Within DFT (PBEsol), orthorhombic MnO2 (Pnnm, no. 58) is found to have a total magnetic moment per formula unit of 0.00 μB.
Within DFT (r2SCAN), trigonal LiZn2ScS4 (P3m1, no. 156) is found to have a total magnetization of 0.00 μB per formula unit.